DFT results

## Nb<sub>2</sub>CrSi<sub>2</sub> [#127]
DFT (r2SCAN) results
unscreened Drude plasma energy: 2.74 eV
unscreened plasma energy (minimum over polarisation directions): 2.40 eV
position of the lowest plasmon resonance: 20.01 eV
solar absorptivity of the opaque material: 46 %
visible light transmittance of a 10 nm film: 22 %
hyperbolic bandwidth: 0.00 eV

## YScP<sub>2</sub> [#123]
PET-OMAD-S (machine-learned potential) results
volume per atom: 20.2 Å^3/atom

## RuSbS [#14], electrons in the conduction band
HSE06 + spin-orbit coupling results
(PF/τ)_max (300 K): 17 ×10¹⁰ W/(m K² s)
(PF/τ)_max (600 K): 40 ×10¹⁰ W/(m K² s)
(PF/τ)_max (900 K): 53 ×10¹⁰ W/(m K² s)

## KAlTe<sub>2</sub> [#140]
r2SCAN+rVV10 shifted to the HSE06 gap results
calculated optical absorption onset relative to E<sub>g</sub>: 0.80 eV
direct absorption onset at α = 10 μm⁻¹: 3.62 eV
optical absorption coefficient for vertical transitions at a wavelength of 589 nm: 0.00 per μm
ideal solar conversion efficiency of a 0.5 micron thick PV cell without phonon-assisted absorption: 2.1 %

## amorphous La2Hf2O7, In on Hf's site, mean over sites
hybrid DFT (HSE06) results
remark: this method missed its lab check; a learned potential made the glass
E<sub>vert</sub>(-3→-2) referenced to the valence band maximum: 2.15 eV
vertical transition level (-3 → -2), depth below the conduction band minimum: 3.19 eV

## sulvanite-type copper tantalum telluride, temperature: 300
derived from AMSET without the carriers' screening of phonons (r2SCAN's bands fitted to HSE06's, with spin-orbit coupling), and from the phonons' Boltzmann equation (r2SCAN) results
ZT_max (p-type, T = 600 K, κ<sub>ph</sub> scaled from 300 K): 0.7

## ZrPdSb [Pnma]
the bands' velocities (r2SCAN, with PBEsol's spin-orbit correction) results
Drude plasma frequency calculated with r2SCAN: 2.44 eV

## ZrTiNi<sub>2</sub> [#38]
DFT (r2SCAN) results
ΔH<sub>f</sub>: -0.39 eV/atom

## zinc tin trioxide [#62]
DFT (r2SCAN) results
electron effective mass m*: 0.22 m0

## Ti<sub>5</sub>In<sub>2</sub>Al [#139]
DFT (r2SCAN) results
remark: metallic, and in good metals electrons carry most of the heat
Pugh's ratio B/G: 1.98
longitudinal speed of sound: 5.54 km s⁻¹
speed of sound (transverse waves): 3.04 km s⁻¹
mean sound velocity v<sub>m</sub>: 3.39 km s⁻¹
Θ<sub>D</sub>: 385 K
κ<sub>min</sub>: 0.94 W/m·K

## Sr<sub>2</sub>GaSbP(010) slab [#11], 8.8 Å film
hybrid DFT (HSE06) results
remark: doubtful: it includes the strain energy of another functional's geometry
specific surface energy: 0.46 J/m²

## TiW<sub>2</sub>Co [#44]
EAM (force field) results
remark: without LO-TO splitting
highest-frequency Γ mode without LO–TO splitting: 300 cm-1

## MgAu<sub>6</sub>Ga [#123]
DFT (r2SCAN) results
elastic tensor component C<sub>11</sub>: 137 GPa
elastic tensor component C<sub>12</sub>: 128 GPa
elastic tensor component C<sub>13</sub>: 120 GPa
elastic tensor component C<sub>33</sub>: 135 GPa
elastic tensor component C<sub>44</sub>: 13.8 GPa
elastic tensor component C<sub>66</sub>: 23.2 GPa

## Sr<sub>2</sub>MgBi<sub>2</sub> [#36]
r2SCAN and r2SCAN+rVV10 results
largest linear electro-optic coefficient: 2.03 pm/V
maximum electro-optic figure of merit n³r: 62.4 pm/V
largest electro-optic n³r normalised to the permittivity along the field: 3.85 pm/V

## monazite neodymium(III) phosphate, at 300 K
DFT (r2SCAN) results
κ<sub>L</sub> along a in a single 100 nm grain: 3.3 W/m·K
lattice thermal conductivity along the b axis within a single 100 nm grain: 2.6 W/m·K
lattice thermal conductivity κ<sub>L</sub> of an individual 100 nm crystallite along the c axis: 3.0 W/m·K

## rubidium beryllium borate fluoride [#167]
DFT (r2SCAN) results
constant-volume specific heat capacity at 298 K: 0.697 kJ/(kg K)